Calculated properties

Compound, Space group, Case, Method, Remark, Result
Ca2N2I, #15, -, r²SCAN, -, ⟨q_Bader⟩(Ca) 1.45 e; ⟨q_Bader⟩(N) -1.03 e; ⟨q_Bader⟩(I) -0.83 e
ZnFe2S4, I-4, -, r²SCAN, -, highest magnetic moment on any atom 3.41 Bohr magnetons; magnetization 0.00 T; energy by which FM order is favored over the best competing order -495.6 meV per magnetic atom
Mg2ZnTe3, Cmc21, -, r²SCAN+rVV10, -, E_f -0.85 eV/atom
MgP4, P21/c, -, HSE06 + SOC, -, "largest principal value of the undoped σ/τ tensor at 600 K 6.4e-05 ×10¹⁸ per Ω m s; largest principal value of the undoped σ/τ tensor at 900 K 0.0069 ×10¹⁸ per Ω m s; undoped σ/τ along the second-best conducting axis at 600 K 5.4e-05 ×10¹⁸ per Ω m s; undoped σ/τ along the second-best conducting axis at 900 K 0.0050 ×10¹⁸ per Ω m s; relaxation-time-normalized conductivity at 600 K (undoped, third-highest principal value) 3.1e-05 ×10¹⁸ per Ω m s; relaxation-time-normalized conductivity at 900 K (undoped, third-highest principal value) 0.0033 ×10¹⁸ per Ω m s"
ThRhSiH, #129, -, r²SCAN, -, principal EFG component Vzz at the Th site -1.52 ×10²¹ V/m²; EFG asymmetry (Th) 0.00; Th quadrupolar coupling magnitude 114 MHz; highest nuclear quadrupole resonance frequency of thorium 34.3 MHz; principal EFG component Vzz at the Rh site -4.29 ×10²¹ V/m²; EFG asymmetry (Rh) 0.00
PbCuScS3, Cmcm, -, r²SCAN, -, sulfur 3p occupation number per atom 4.8; centroid of the occupied S 3p PDOS (E_VBM = 0) -3.12 eV
SrCu3Si, P4/nmm, -, r²SCAN, -, atomic volume 17.5 Å³ per atom
cubic thallium manganese trichloride, -, -, GGA-PBE, -, atomic volume 25.6 Å³ per atom
MgNiCu4Zn2, #123, -, r²SCAN, -, average Bader volume of Mg 5.2 Å³; average Bader volume of Ni 12.2 Å³; average Bader volume of Cu 13.9 Å³; average Bader volume of Zn 13.6 Å³
NH4BeCl3, #1, -, r²SCAN+rVV10, -, nitrogen 2p occupation number per atom 4.2; centroid of the occupied N 2p PDOS (E_VBM = 0) -7.48 eV; hydrogen 1s occupation number per atom 0.5; centroid of the occupied H 1s PDOS (E_VBM = 0) -7.47 eV; chlorine 3p occupation number per atom 5.4; centroid of the occupied Cl 3p PDOS (E_VBM = 0) -1.51 eV
Mg3HgSe4, Pmn21, electrons, r²SCAN + SOC, -, max. power factor/τ (T = 300 K) 1.9 ×10¹⁰ W/(m K² s); max. power factor/τ (T = 600 K) 5.0 ×10¹⁰ W/(m K² s); max. power factor/τ (T = 900 K) 8.7 ×10¹⁰ W/(m K² s)
MnInCr2O6, #1, -, r²SCAN+U and HSE06, -, frequency ω of the strongest infrared-active mode 512 cm-1; maximum IR mode intensity 2102 km/mol; total infrared intensity 8086 km/mol; highest polar LO phonon frequency 724 cm-1
AuAlS2, #166, p-type transport, r²SCAN + SOC, -, thermoelectric power at 300 K and a carrier density of 1e+18 cm⁻³ 639 μV/K; thermoelectric power at 300 K and a carrier density of 1e+19 cm⁻³ 441 μV/K; thermoelectric power at 300 K and a carrier density of 1e+20 cm⁻³ 248 μV/K; thermoelectric power at 300 K and a carrier density of 1e+21 cm⁻³ 96 μV/K
Fr3AuSi4, #59, -, r²SCAN, -, shortest Si–Si bond length 2.40 Å; NN Au–Si separation 2.53 Å; NN Fr–Au separation 3.71 Å
Hg5ZnS2Te4, #156, -, GGA-PBEsol, -, single-crystal elastic constant C44 12.76 GPa; ν (Hill average) 0.357; polycrystalline longitudinal elastic wave velocity vl 2.971 km/s; transverse wave speed cT in a polycrystalline solid 1.399 km/s; Debye temperature from elastic wave velocities 150.6 K
Ni2PtF8, -, "film with its surfaces parallel to the (001) planes, approximately 8 Å thick, indexed in the ordered unit cell, with Br on the outermost F sites", HSE, -, calculated energy gap 2.69 eV
NaSrCeF6, #143, -, r²SCAN+U, -, average Bader volume of Na 8.8 Å³; average Bader volume of Sr 15.3 Å³; average Bader volume of Ce 16.3 Å³; average Bader volume of F 14.1 Å³
vacancy-ordered double perovskite caesium zirconium chloride, -, electrons as charge carriers, HSE06 + SOC, -, thermoelectric power at 600 K and a carrier density of 1e+18 cm⁻³ -790 μV/K; thermoelectric power at 600 K and a carrier density of 1e+19 cm⁻³ -592 μV/K; thermoelectric power at 600 K and a carrier density of 1e+20 cm⁻³ -394 μV/K; thermoelectric power at 600 K and a carrier density of 1e+21 cm⁻³ -194 μV/K
NiPd2S2, #72, -, r²SCAN, -, atomic volume 14.5 Å³ per atom
Li4ZnP2, P63mc, -, r²SCAN+rVV10, -, crystallographic density Dx 2.47 g/cm3; energy above the convex hull of competing phases 30 meV per atom; cohesive energy Ec 2.88 eV/atom
Sc2MnCo3, #65, -, PET-OMat-S (machine-learned potential), -, K0 123 GPa
PuB2C, #166, -, r²SCAN, -, magnetic moment per atom 0.43 μ_B/atom
LiTa3O8, C2/c, Mn on Li's site, r²SCAN with HSE06 band edges, further charges may be stable, ZPL energy for electron capture by the +2 charge state 2.56 eV; Franck-Condon shift dFC for capture of an electron by a center of charge +2 1.13 eV; average vibrational quantum for electron capture by a centre of charge +2 70 meV; lower bound on the electron–phonon coupling strength (Huang–Rhys S) for electron capture at defect charge +2 16.3; classical activation energy for non-radiative electron capture by a centre of charge +2 0.45 eV; peak photon energy emitted if electron capture by the +2 charge state is radiative 1.43 eV
"amorphous indium-arsenic-tellurium-selenium (17 at.% In, 21 at.% As, 9 at.% Te and 53 at.% Se)", -, -, r²SCAN+rVV10, a learned potential made the glass; this method failed its lab check; its conductivities tend to be low, 100 K thermal conductivity by the Allen-Feldman (AF) method 0.148 W m-1 K-1; 150 K thermal conductivity by the Allen-Feldman (AF) method 0.157 W m-1 K-1; 200 K thermal conductivity by the Allen-Feldman (AF) method 0.161 W m-1 K-1; 250 K thermal conductivity by the Allen-Feldman (AF) method 0.162 W m-1 K-1; 400 K thermal conductivity by the Allen-Feldman (AF) method 0.165 W m-1 K-1; 500 K thermal conductivity by the Allen-Feldman (AF) method 0.165 W m-1 K-1